Computed values

| crystal | symmetry | case | lab value | functional | remark | result |
|---|---|---|---|---|---|---|
| Cr3Si-type Nb3Sb | - | - | - | r2SCAN | - | S_vib at 50 K 8.0 J/(mol K); S_vib at 100 K 37.2 J/(mol K); S_vib at 200 K 90.0 J/(mol K); S_vib at 298 K 126.4 J/(mol K); S_vib at 600 K 194.0 J/(mol K); S_vib at 1000 K 244.4 J/(mol K) |
| orthorhombic RbP | Pnma | - | - | r2SCAN+rVV10 | - | energy above hull (E_hull) 89 meV atom⁻¹; crystal binding energy relative to isolated atoms 2.64 eV per atom; density of states at the Fermi energy 0.30 per eV per atom; Sommerfeld constant without mass enhancement 1.40 mJ/(mol K²); volumetric mass density 3.25 g/cm3 |
| Mn2FeIrP2 | Pmc21 | - | - | r2SCAN | - | energy above hull (E_hull) 19 meV atom⁻¹; crystal binding energy relative to isolated atoms 4.73 eV per atom; density of states at the Fermi energy 0.56 per eV per atom; Sommerfeld constant without mass enhancement 7.92 mJ/(mol K²); volumetric mass density 9.02 g/cm3; formation energy with SOC -0.558 eV per atom |
| rhombohedral K4CeU3S8 | R-3m | - | - | r2SCAN+rVV10 | - | energy above hull (E_hull) 0.0 meV atom⁻¹; crystal binding energy relative to isolated atoms 5.04 eV per atom; density of states at the Fermi energy 0.05 per eV per atom; Sommerfeld constant without mass enhancement 1.9 mJ/(mol K²); volumetric mass density 4.85 g/cm3; formation energy with SOC -1.853 eV per atom |
| monoclinic NiPS3 | C2/m | - | - | r2SCAN+rVV10 | - | S_vib at 50 K 0.18 k_B per atom; S_vib at 100 K 0.77 k_B per atom; S_vib at 200 K 1.98 k_B per atom; S_vib at 298 K 2.93 k_B per atom; S_vib at 600 K 4.85 k_B per atom; S_vib at 1000 K 6.34 k_B per atom |
| SnSi3 | Cmcm | - | - | r2SCAN | - | lowest ω_opt(Γ) (< 0 if imaginary) 61.58 1/cm; direction-averaged CLTE at 300 K 3.770 ppm/K; average Grüneisen parameter at 300 K 0.591; heat capacity at 300 K under constant pressure 84.56 J/(mol K); entropy at 298.15 K 97.84 J/(mol K) |
| orthorhombic Rh2Al | Pnma | - | - | r2SCAN | - | energy above hull (E_hull) 62 meV atom⁻¹; crystal binding energy relative to isolated atoms 5.54 eV per atom; density of states at the Fermi energy 0.57 per eV per atom; Sommerfeld constant without mass enhancement 4.02 mJ/(mol K²); volumetric mass density 9.51 g/cm3 |
| orthorhombic MgBi2 | Cmcm | - | - | r2SCAN+rVV10 | - | energy above hull (E_hull) 137 meV atom⁻¹; crystal binding energy relative to isolated atoms 2.34 eV per atom; density of states at the Fermi energy 0.46 per eV per atom; Sommerfeld constant without mass enhancement 3.24 mJ/(mol K²); volumetric mass density 8.76 g/cm3; formation energy with SOC -0.024 eV per atom |
| NbSeI | R3m | - | - | r2SCAN+rVV10 | - | S_vib at 50 K 13.5 J/(mol K); S_vib at 100 K 39.9 J/(mol K); S_vib at 200 K 81.3 J/(mol K); S_vib at 298 K 108.6 J/(mol K); S_vib at 600 K 159.6 J/(mol K); S_vib at 1000 K 197.4 J/(mol K) |
| tetragonal SrAu4In4 | P42/nmc | - | - | r2SCAN | - | energy above hull (E_hull) 59 meV atom⁻¹; crystal binding energy relative to isolated atoms 3.23 eV per atom; density of states at the Fermi energy 0.38 per eV per atom; Sommerfeld constant without mass enhancement 8.10 mJ/(mol K²); volumetric mass density 10.18 g/cm3; formation energy with SOC -0.449 eV per atom |
| ScTiSi | P-62m | - | - | r2SCAN | - | energy above hull (E_hull) 65 meV atom⁻¹; crystal binding energy relative to isolated atoms 5.13 eV per atom; density of states at the Fermi energy 0.74 per eV per atom; Sommerfeld constant without mass enhancement 5.25 mJ/(mol K²); volumetric mass density 3.73 g/cm3 |
| tetragonal Y2CrO6 | I-42m | - | - | a learned potential, harmonic, at constant volume, without any electrons' part, on a structure that the potential relaxed and DFT didn't | - | constant-volume heat capacity CV at 298 K (MLIP, harmonic approximation) 169.2 J/(mol K) |
| trigonal ZrTi2C3 | P-3m1 | - | - | r2SCAN | - | energy above hull (E_hull) 61 meV atom⁻¹; crystal binding energy relative to isolated atoms 7.24 eV per atom; density of states at the Fermi energy 0.13 per eV per atom; Sommerfeld constant without mass enhancement 1.92 mJ/(mol K²); volumetric mass density 5.55 g/cm3 |
| tetragonal Nb5VRu2 | I4/mmm | - | - | r2SCAN | - | energy above hull (E_hull) 21 meV atom⁻¹; crystal binding energy relative to isolated atoms 6.42 eV per atom; density of states at the Fermi energy 0.53 per eV per atom; Sommerfeld constant without mass enhancement 9.92 mJ/(mol K²); volumetric mass density 9.21 g/cm3 |
| MgMoN2 | P63/mmc | at 12 GPa | - | PBEsol | - | entropy at 298.15 K 45.16 J/(mol K) |
| monoclinic MgPdGa6 | C2/m | - | - | r2SCAN | - | energy above hull (E_hull) 100 meV atom⁻¹; crystal binding energy relative to isolated atoms 2.99 eV per atom; density of states at the Fermi energy 0.30 per eV per atom; Sommerfeld constant without mass enhancement 5.76 mJ/(mol K²); volumetric mass density 6.40 g/cm3 |
| orthorhombic HfAu3 | Pmmn | - | - | r2SCAN | - | energy above hull (E_hull) 0.0 meV atom⁻¹; crystal binding energy relative to isolated atoms 4.66 eV per atom; density of states at the Fermi energy 0.41 per eV per atom; Sommerfeld constant without mass enhancement 3.88 mJ/(mol K²); volumetric mass density 17.78 g/cm3; formation energy with SOC -0.533 eV per atom |
| amorphous (ZrO2)0.494(La2O3)0.124(SiO2)0.225(HfO2)0.157 | - | - | - | r2SCAN+rVV10 | a learned potential made the glass | vibrational entropy at 300 K 2.35 k_B per atom; zero-point energy (ZPE) 71.8 meV atom⁻¹ |
| orthorhombic CaMgSnO4 | Imma | - | - | r2SCAN | - | S_vib at 50 K 6.3 J/(mol K); S_vib at 100 K 25.9 J/(mol K); S_vib at 200 K 78.4 J/(mol K); S_vib at 298 K 127.4 J/(mol K); S_vib at 600 K 233.1 J/(mol K); S_vib at 1000 K 318.5 J/(mol K) |
| Mo2PtCu | Pmm2 | - | - | PBEsol+DMFT | - | electronic heat capacity coefficient 6.432 mJ/(mol K²) |
| orthorhombic Y2Au3Si | Pmm2 | - | - | r2SCAN | - | energy above hull (E_hull) 50 meV atom⁻¹; crystal binding energy relative to isolated atoms 4.73 eV per atom; density of states at the Fermi energy 0.40 per eV per atom; Sommerfeld constant without mass enhancement 5.70 mJ/(mol K²); volumetric mass density 10.54 g/cm3; formation energy with SOC -0.901 eV per atom |
| SrAu3Ge | I4mm | - | - | r2SCAN | - | energy above hull (E_hull) 19 meV atom⁻¹; crystal binding energy relative to isolated atoms 3.72 eV per atom; density of states at the Fermi energy 0.39 per eV per atom; Sommerfeld constant without mass enhancement 4.65 mJ/(mol K²); volumetric mass density 11.2 g/cm3; formation energy with SOC -0.538 eV per atom |
| cubic Y12Co6Te | Im-3 | - | - | PBEsol+DMFT at 600 K with a fixed double counting | - | smaller of the magnetic-ion shares of the valence and conduction band edge states in DMFT, taken as 0 when no gap exists or a wide band sets it 0.00 %; electronic heat capacity coefficient by DMFT 42.9 mJ/(mol K²) |
| cubic Zr6NbIn | Pm-3 | - | - | r2SCAN | - | energy above hull (E_hull) 88 meV atom⁻¹; crystal binding energy relative to isolated atoms 5.43 eV per atom; density of states at the Fermi energy 1.37 per eV per atom; Sommerfeld constant without mass enhancement 25.84 mJ/(mol K²); volumetric mass density 7.06 g/cm3 |
| tetragonal VPt | P4/mmm | +4.5% biaxial strain in the (100) plane | - | PBEsol+DMFT | - | electronic heat capacity coefficient 5.680 mJ/(mol K²) |
| trigonal BaCaFe4O8 | P-31m | - | - | r2SCAN+U | - | heat capacity Cv at 50 K 55 J/(mol K); heat capacity Cv at 100 K 132 J/(mol K); heat capacity Cv at 200 K 224 J/(mol K); heat capacity Cv at 298 K 273 J/(mol K); heat capacity Cv at 600 K 325 J/(mol K); heat capacity Cv at 1000 K 340 J/(mol K) |
| tetragonal Hf4AlGe7 | I-4m2 | - | - | r2SCAN | - | energy above hull (E_hull) 0.0 meV atom⁻¹; crystal binding energy relative to isolated atoms 5.19 eV per atom; density of states at the Fermi energy 0.20 per eV per atom; Sommerfeld constant without mass enhancement 5.6 mJ/(mol K²); volumetric mass density 9.79 g/cm3; formation energy with SOC -0.503 eV per atom |
| cubic MoFe4Rh | F-43m | - | - | r2SCAN | - | energy above hull (E_hull) 173 meV atom⁻¹; crystal binding energy relative to isolated atoms 4.89 eV per atom; density of states at the Fermi energy 0.79 per eV per atom; Sommerfeld constant without mass enhancement 11.10 mJ/(mol K²); volumetric mass density 9.27 g/cm3 |
| Na4Al3Ge3O12I | P-43n | - | - | r2SCAN | - | S_vib at 50 K 51 J/(mol K); S_vib at 100 K 150 J/(mol K); S_vib at 200 K 336 J/(mol K); S_vib at 298 K 488 J/(mol K); S_vib at 600 K 821 J/(mol K); S_vib at 1000 K 1095 J/(mol K) |
| tetragonal Sc2Co5AlB2 | P4/mbm | - | - | r2SCAN | - | energy above hull (E_hull) 0.0 meV atom⁻¹; crystal binding energy relative to isolated atoms 5.27 eV per atom; density of states at the Fermi energy 0.23 per eV per atom; Sommerfeld constant without mass enhancement 5.3 mJ/(mol K²); volumetric mass density 6.50 g/cm3 |
| δ-Ni2Al3 | P-3m1 | - | density = 4.787 g/cm³ (X-ray) | r2SCAN | - | energy above hull (E_hull) 0.0 meV atom⁻¹; crystal binding energy relative to isolated atoms 4.66 eV per atom; density of states at the Fermi energy 0.23 per eV per atom; Sommerfeld constant without mass enhancement 2.75 mJ/(mol K²); volumetric mass density 4.87 g/cm3 |
| Ta3MnIr4 | Cmmm | - | - | PBEsol+DMFT | - | electronic heat capacity coefficient 33.592 mJ/(mol K²) |